(1 1 1) CuSn2 surface (space group Fm-3m, No. 225), 11.1 Å thick layer | r²SCAN+SOC (remark: doubtful) | density of electronic states g(E) within roughly 0.2 eV on either side of the Fermi level 0.470 states/eV per atom
CdCsTe3Tm (space group Cmcm, No. 63), neutral tellurium-site vacancy (V_Te) | r²SCAN+rVV10 (remark: 4f moments left out) | total magnetic moment change ΔM upon vacancy formation 0.00 Bohr magnetons
Cl8In3Na3V (space group R-3m, No. 166) | r²SCAN+U+rVV10 | net spin moment 0.20 Bohr magnetons per atom
AsBa2BrSe3 (space group Pnma, No. 62), selenium-site vacancy (V_Se), 8d site (0.21, 0.0, 0.42), growth conditions most favorable to the defect | r²SCAN+rVV10 with HSE06 band edges (remark: further charges may be stable) | defect formation energy E^f for a mid-gap Fermi level 1.24 eV
non-crystalline InSnOx (In:Sn = 91:9) | r²SCAN+rVV10 (remark: a learned potential made the glass) | harmonic c_V at 100 K 0.164 J g⁻¹ K⁻¹ | harmonic c_V at 150 K 0.237 J g⁻¹ K⁻¹ | harmonic c_V at 200 K 0.292 J g⁻¹ K⁻¹ | harmonic c_V at 250 K 0.332 J g⁻¹ K⁻¹ | harmonic c_V at 300 K 0.360 J g⁻¹ K⁻¹ | harmonic c_V at 400 K 0.395 J g⁻¹ K⁻¹
Ba3CdO9Pu2 (space group P-3m1, No. 164) | r2SCAN | cohesive energy 5.52 eV/atom | ρ 7.88 g/cm3 | ΔE_f with SOC -2.953 eV/atom
Hf3Os2Tl (space group P4/mmm) | r2SCAN | shear modulus μ 70.5 GPa | tensile modulus 181 GPa
HfSe4Ti (space group P2/m, No. 10) | HSE06 | calculated energy band gap 0.47 eV
NbO on CdZnTe2(110) | r²SCAN with HSE06 band edges (remark: this method failed its lab check) | electron injection barrier 0.52 eV | hole injection barrier 0.96 eV
ScTi (space group Pbcm) | r2SCAN | formation energy per atom 0.05 eV/atom
Np3Te4 (space group I-43d, No. 220) | PBEsol | unit-cell edge length a 9.133 angstrom | ρ 10.65 g/cm3 | mean nearest-neighbour distance 3.096 angstrom; vs measured: a = 9.4 Å (Th3P4 type)
AgCaF6La (space group P3, No. 143) | r2SCAN | 1D u_rms(Ag) at 298 K 0.280 angstrom | 1D u_rms(Ca) at 298 K 0.091 angstrom | 1D u_rms(La) at 298 K 0.078 angstrom | 1D u_rms(F) at 298 K 0.105 angstrom
BaGa4O8Sr (space group P-31m, No. 162) | r2SCAN | bulk modulus K 101 GPa
YMo6Se4S4 (space group P1) | r2SCAN | closest Mo–S contact distance 2.41 angstrom | closest Mo–Se contact distance 2.54 angstrom | closest Y–S contact distance 2.70 angstrom
Tl4V2O7 (thallium pyrovanadate) (space group P-3m1, No. 164), positive charge carriers (holes) | r²SCAN with spin–orbit coupling | thermopower S with 1e+18 carriers/cm³ at 300 K 448 uV/K | thermopower S with 1e+19 carriers/cm³ at 300 K 255 uV/K | thermopower S with 1e+20 carriers/cm³ at 300 K 98 uV/K | thermopower S with 1e+21 carriers/cm³ at 300 K 74 uV/K
YScN2 (space group Pmm2), neutral Sc-on-Y antisite (site 3 of 4), 32-atom cell | LDA | calculated E_LUMO − E_HOMO 0.000 eV